DFT results

r²SCAN gives dolomite-type BaB$_2$SnO$_6$ a cell volume (hexagonal axes, Z = 3) of 387.5 Å³. SevenNet-l3i5 (machine-learned potential) predicts that NbLiF$_6$ in R$\bar{3}$ (remark: doubtful) has a volume of the conventional unit cell (hexagonal axes, 24 atoms) of 382.0 Å³. GGA-PBE gives TiHf$_2$N$_3$ in P$\bar{3}$m1 a cell volume V (Z = 1) of 66.18 Å³ and a volume per atom of 11.03 Å³. r2SCAN+rVV10 predicts that Bi$_2$O$_3$ in Cm has a volume of the conventional unit cell of 182.9 Å³ and a number of formula units Z of 2. r²SCAN predicts that 6H-BaFeO3 in P63/mmc has a volume of the unit cell of 374.4 Å³ and a number of formula units Z of 6. SevenNet-l3i5 (machine-learned potential) gives MoW$_2$HfN$_4$ in P$\bar{6}$m2 a volume of the conventional unit cell of 85.16 Å³, a number of formula units Z of 1 and a volume per atom of 10.65 Å³. r²SCAN predicts that HfTiZr$_4$N$_6$ in P3m1 has a conventional cell volume (Z = 1) of 138.9 Å³. r²SCAN predicts that Co6AsP2 in Amm2 has a volume of the conventional unit cell of 201.1 Å³ and a number of formula units Z of 2. GGA-PBEsol gives GaFeMn in Pnma a unit cell volume of 148.7 Å³ and a number of atoms in the cell of 12. r²SCAN predicts that ReSr$_2$NaO$_6$ in P2$_1$/c has a volume of the conventional unit cell of 269.4 Å³, a number of formula units Z of 2 and a volume per atom of 13.47 Å³. GGA-PBEsol predicts that GaPdLaCa in F$\bar{4}$3m has a volume of the conventional unit cell of 376.1 Å³, a number of atoms in the cell of 16 and a volume per atom of 23.51 Å³. r²SCAN gives RbInSnBr6 in P312 a volume of the conventional unit cell (9 atoms) of 352.9 Å³ and a volume per atom of 39.21 Å³. r2SCAN+rVV10 predicts that Ag4TeSe5 in P1 has a conventional cell volume of 236.3 Å³ and a number of atoms in the cell of 10. r²SCAN gives In$_3$CuAg$_{12}$ in P4/mmm a cell volume of 284.0 Å³ and a number of formula units Z of 1. r²SCAN predicts that Au$_4$La$_3$ in R$\bar{3}$ has a cell volume (hexagonal axes) of 1081 Å³ and a number of formula units Z of 6. r²SCAN gives Sc3AlO in P63/mmc a unit cell volume of 170.8 Å³ and a number of atoms in the cell of 10. PET-OMat-S (machine-learned potential) gives LaLi2In in Fm-3m a unit cell volume of 361.2 Å³ and a number of atoms in the cell of 16. GGA-PBEsol predicts that Co$_2$Fe$_3$Mn$_2$ in Cm has a cell volume V (14 atoms) of 150.0 Å³ and a volume per atom of 10.72 Å³. GFN1-xTB (tight binding) predicts that In$_2$PAs in C2/m has a volume of the unit cell (16 atoms) of 443.3 Å³. PET-MAD-S 1.6 (machine-learned potential) predicts that Zn$_2$Sc in Cmmm has a conventional cell volume (6 atoms) of 102.5 Å³ and a volume per atom of 17.08 Å³. HSE06+D3(BJ) gives As$_2$OSe$_2$ in P2$_1$ a unit-cell volume of 206.4 Å³, a number of formula units Z of 2 and a volume per atom of 20.64 Å³. AM05 predicts that Ti$_2$Ba$_3$O$_7$ in Fmm2 has a volume of the conventional unit cell (Z = 4) of 685.4 Å³. r2SCAN+rVV10 gives W$_6$TaKS$_{14}$ in P$\bar{6}$ a conventional cell volume (Z = 1) of 501.8 Å³. r²SCAN gives SnMgLaH in P$\bar{6}$m2 a cell volume of 85.24 Å³ and a number of atoms in the cell of 4. r²SCAN gives Cu$_2$C$_3$S$_3$ in P$\bar{1}$ a conventional cell volume of 235.7 Å³, a number of atoms in the cell of 16 and a volume per atom of 14.73 Å³. GGA-PBE predicts that HfGeSi$_4$N$_8$ in I$\bar{4}$ has a cell volume V (28 atoms) of 307.2 Å³. PET-OMAD-S (machine-learned potential) predicts that NbMo2Ir in Ama2 has a cell volume of 249.5 Å³ and a number of formula units Z of 4. PET-OMat-S (machine-learned potential) predicts that SnWC$_2$ in P3m1 has a cell volume V (12 atoms) of 176.9 Å³ and a volume per atom of 14.74 Å³. r²SCAN gives Na2Ba2La4O9 in R-3m a cell volume (hexagonal axes) of 874.6 Å³, a number of atoms in the cell of 51 and a volume per atom of 17.15 Å³. r²SCAN predicts that Zn$_{24}$Nd$_4$Ba$_7$Na in Cm has a unit cell volume (Z = 2) of 1781 Å³. GGA-PBEsol predicts that Pt3Bi4Te2 in P31m has a unit cell volume of 232.8 Å³ and a number of formula units Z of 1. revPBE gives LiFeF3 in P213 a conventional cell volume (20 atoms) of 238.0 Å³.